Computed values

According to DFT (PBEsol), ZnO (space group F-43m) has a cell volume (8 atoms) of 94.73 Å³.

At the r2SCAN meta-GGA level, La2AlWN5 (space group P4/nmm) shows a cell volume (Z = 2) of 266.6 Å³.

According to PET-OMat-S (machine-learned potential), Cu7Al3 (space group C2/m) has a volume of the conventional unit cell (20 atoms) of 251.3 Å³.

At the r2SCAN meta-GGA level, trigonal LiRhS2 (space group P-3m1, trigonal) shows a unit cell volume (4 atoms) of 62.84 Å³ and a volume per atom of 15.71 Å³.

At the DFT (PBEsol) level, MoPdGe (space group P4/nmm) shows a cell volume V of 93.48 Å³ and a number of formula units Z of 2.

At the r2SCAN meta-GGA level, CeTb3N4 (space group P2/c) shows a unit cell volume of 243.8 Å³ and a number of atoms in the cell of 16.

At the DFT-LDA level, rhombohedral AlBP2 (space group R3m, rhombohedral) shows a conventional cell volume (hexagonal axes) of 186.3 Å³, a number of atoms in the cell of 12 and a volume per atom of 15.53 Å³.

According to DFT (PBEsol), SnSi3Ge2N8 (space group Pm) has a cell volume V of 167.0 Å³ and a number of formula units Z of 1.

At the DFT (PBEsol) level, hexagonal Pd2In3 (space group P63/mmc, hexagonal) shows a unit cell volume of 209.6 Å³ and a number of atoms in the cell of 10.

At the HSE06 hybrid DFT level, orthorhombic RuPtCuAl (space group Pmmm, orthorhombic) shows a unit cell volume of 53.06 Å³ and a number of formula units Z of 1.

According to r2SCAN meta-GGA, orthorhombic YTa2O5N (space group Pnma, orthorhombic) has a unit cell volume of 439.6 Å³ and a number of atoms in the cell of 36.

At the DFT (PBEsol) level, Ni3CuAl6 (space group P3m1) shows a unit cell volume of 137.8 Å³ and a number of formula units Z of 1.

At the r2SCAN meta-GGA level, Mo2TiC3 (space group I4/mmm) shows a unit cell volume (Z = 2) of 123.5 Å³.

According to r2SCAN+U, FeVSiO5 (space group C2/c) has a unit cell volume of 359.4 Å³, a number of formula units Z of 4 and a volume per atom of 11.23 Å³.

According to r2SCAN meta-GGA, Rh2O3 (space group Pbcn) has a unit cell volume (Z = 4) of 203.0 Å³ and a volume per atom of 10.15 Å³.

At the r2SCAN meta-GGA level, Lu3O4Cl (space group Cmcm) shows a cell volume (Z = 4) of 514.9 Å³.

At the r2SCAN meta-GGA level, tetragonal ScPd7Ga2 (space group I4/mmm, tetragonal) shows a unit-cell volume of 321.0 Å³ and a number of formula units Z of 2.

At the HSE06+D3 level, tetragonal calcium dicarbide (CaC2) (space group I4/mmm, tetragonal) shows a unit-cell volume of 92.40 Å³, a number of formula units Z of 2 and a volume per atom of 15.40 Å³.

At the PET-OMat-S+D3(BJ) (machine-learned potential) level, tetragonal LiZrPdGa (space group I-4m2, tetragonal) shows a unit cell volume (8 atoms) of 122.2 Å³.

At the r2SCAN meta-GGA level, cubic SrPtPb (space group P213, cubic) shows a unit-cell volume (Z = 4) of 360.6 Å³ and a volume per atom of 30.05 Å³.

At the r2SCAN meta-GGA level, NaCaPd8Al2 (space group P4/nmm) shows a volume of the unit cell (24 atoms) of 378.0 Å³.

At the r2SCAN+rVV10 level, monoclinic Ge2Se3S (space group Cm, monoclinic) shows a unit cell volume of 340.1 Å³ and a number of formula units Z of 2.

According to MS-PBEl, NaCl-type magnesium selenide has a conventional cell volume (8 atoms) of 166.6 Å³.

According to r2SCAN+rVV10, rhombohedral ClO3F (space group R3m, rhombohedral) has a volume of the conventional unit cell (hexagonal axes, 15 atoms) of 235.8 Å³.